Simulation summary

Compound & Space group & Case & Theory & Change in volume [%] \\
\hline
AlAsGa$_6$P$_6$ & R3m & at 1 GPa & HSE & -0.866 \\